First-principles data

formula	space group	functional	result
VNi₂Be	P4/mmm	DFT (r2SCAN)	volume of the unit cell (4 atoms) 40.44 Å³; volume per atom 10.11 Å³
CdI2-type tin diselenide	-	vdW-DF	cell volume V 91.08 Å³; number of atoms in the cell 3
BaCaAg₂Zn₂	P3̄m1	DFT (r2SCAN)	unit cell volume (6 atoms) 153.0 Å³
CsBiGeS₄	P2₁/c	DFT (r2SCAN)	unit cell volume (Z = 4) 832.2 Å³; volume per atom 29.72 Å³
H₂CoO₂	C2/m	rVV10	volume of the unit cell (10 atoms) 81.81 Å³
Sc₂InN₃	C2/c	hybrid DFT (HSE06)	volume of the conventional unit cell (Z = 4) 281.0 Å³
Mg₈SnSiGe₂	I4/mmm	DFT (r2SCAN)	unit cell volume 539.5 Å³; number of atoms in the cell 24
W₃Sn	Pm3̄n	DFT (r2SCAN)	volume of the conventional unit cell 134.0 Å³; number of formula units Z 2; volume per atom 16.75 Å³
double perovskite Ca₂InNbO₆	-	r2SCAN+D4	unit-cell volume 248.0 Å³; number of formula units Z 2
Mg₃Pt₄Au₂Ga₂Bi	I4/mmm	DFT (r2SCAN)	unit cell volume 824.6 Å³; number of formula units Z 4
rubidium barium phosphate (RbBaPO₄)	Pnma	DFT (r2SCAN)	volume of the conventional unit cell 452.8 Å³; number of formula units Z 4
Zr₅RuAl₄	P4/mmm	PET-MAD-S 1.6 (machine-learned potential)	unit-cell volume 189.2 Å³; number of formula units Z 1; volume per atom 18.92 Å³
Fe₄RhPt	F4̄3m	DFT (r2SCAN)	cell volume V 307.2 Å³; number of formula units Z 4; volume per atom 12.80 Å³
SrPb5Te6	C2/m	B1WC	cell volume V (Z = 2) 810.8 Å³
Ag₃SnP₇	P2₁/m	DFT (r2SCAN)	unit cell volume 441.5 Å³; number of formula units Z 2
VNb₂CN₂	I4/mmm	r2SCAN-L	conventional cell volume (Z = 2) 125.4 Å³
Cu₈As	I4/mmm	DFT (r2SCAN)	unit cell volume (Z = 2) 215.8 Å³
Hf₆NiGe₂	P6̄2m	PET-OMat-S (machine-learned potential)	unit cell volume 172.0 Å³; number of formula units Z 1
SnPtS2Se2	C2/m	DFT (LDA)	unit cell volume (Z = 2) 261.3 Å³
GaAl₂Sb₃	P3m1	PET-OMAD-S (machine-learned potential)	cell volume V 173.6 Å³; number of formula units Z 1
fcc iridium	Fm3̄m	DFT (LDA)	cell volume V 55.55 Å³; number of atoms in the cell 4; volume per atom 13.89 Å³
wurtzite CuI	P63mc	DFT (PBE)	cell volume V (4 atoms) 113.5 Å³
AlB2-type yttrium diboride	-	DFT (PBEsol)	cell volume V (Z = 1) 35.47 Å³; volume per atom 11.82 Å³
ordered AlSb₀.₇₅P₀.₂₅	P4̄3m	optB88-vdW	unit cell volume (8 atoms) 223.4 Å³; volume per atom 27.92 Å³